| Crystal | Symmetry | Theory | Result | lab value |
|---|---|---|---|---|
| orthorhombic Ca2BiIrO8 | Cmmm | r2SCAN | E_above_hull 89 meV atom⁻¹; cohesive energy (E_coh) 4.61 eV per atom; density 6.06 g/cm^3; formation energy with SOC -1.558 eV per atom | - |
| monoclinic Fr2Hg3I8 | Cm | r²SCAN+rVV10 | E_above_hull 1 meV atom⁻¹; density 5.86 g/cm^3; formation energy with SOC -0.781 eV per atom | - |
| monoclinic CuSn(PO4)2 | P2_1/m | r²SCAN+U | E_above_hull 28 meV atom⁻¹; density 4.31 g/cm^3; formation energy with SOC -2.074 eV per atom | - |
| orthorhombic K2TlCuBr4 | Cmcm | r²SCAN+rVV10 | E_above_hull 52 meV atom⁻¹; cohesive energy (E_coh) 3.05 eV per atom; density 4.36 g/cm^3; formation energy with SOC -1.243 eV per atom | - |
| tetragonal Cs2TcI5Br | I4mm | r²SCAN+rVV10 | E_above_hull 6 meV atom⁻¹; cohesive energy (E_coh) 2.94 eV per atom; density 4.98 g/cm^3; formation energy with SOC -1.046 eV per atom | - |
| Na2Nb3Cl9 | C2/m | r2SCAN | E_above_hull 4 meV atom⁻¹; cohesive energy (E_coh) 4.06 eV per atom; density 3.24 g/cm^3 | - |
| trigonal KNpGeBr6 | P-31c | r²SCAN+rVV10 | E_above_hull 55 meV atom⁻¹; cohesive energy (E_coh) 3.55 eV per atom; density 4.31 g/cm^3; formation energy with SOC -1.430 eV per atom | - |
| triclinic C13H13FN2OS | P-1 | r²SCAN+rVV10 | E_above_hull 215 meV atom⁻¹; cohesive energy (E_coh) 4.92 eV per atom; density 1.37 g/cm^3 | - |
| CsAgSiO3 | C2/m | r2SCAN | E_above_hull 85 meV atom⁻¹; cohesive energy (E_coh) 4.79 eV per atom; density 4.06 g/cm^3 | - |
| monoclinic CaY2Se4 | P2/m | r²SCAN+rVV10 | E_above_hull 17 meV atom⁻¹; cohesive energy (E_coh) 5.32 eV per atom; density 4.53 g/cm^3 | CaY2Se4 (Yb3Se4 type): density 4.47 g/cm³ (X-ray) |
| trigonal CsK2Bi2Br9 | P321 | r²SCAN+rVV10 | E_above_hull 48 meV atom⁻¹; cohesive energy (E_coh) 2.84 eV per atom; density 4.31 g/cm^3; formation energy with SOC -1.280 eV per atom | - |
| CoSe | P-3m1 | r²SCAN+rVV10 | E_above_hull 100 meV atom⁻¹; cohesive energy (E_coh) 4.05 eV per atom; density 5.53 g/cm^3 | CoSe (B8, P63/mmc): density 7.647 g/cm³; CoSe (P63/mmc): cohesive energy 721 kJ/mol (heats of formation) |
| monoclinic Ac2(CN2)Se2 | C2/m | r2SCAN | E_above_hull 0.0 meV atom⁻¹; cohesive energy (E_coh) 5.82 eV per atom; density 6.53 g/cm^3; formation energy with SOC -1.629 eV per atom | - |
| TlMgVBr6 | C2 | r²SCAN+U+rVV10 | E_above_hull 40 meV atom⁻¹; density 4.51 g/cm^3; formation energy with SOC -1.194 eV per atom | - |
| tetragonal Rb2OsBr6 | I4/mmm | r²SCAN+rVV10 | E_above_hull 0.0 meV atom⁻¹; cohesive energy (E_coh) 3.22 eV per atom; density 5.03 g/cm^3; formation energy with SOC -1.086 eV per atom | - |
| orthorhombic LiSCN | Pnma | r²SCAN+rVV10 | E_above_hull 118 meV atom⁻¹; cohesive energy (E_coh) 4.76 eV per atom; density 1.85 g/cm^3 | - |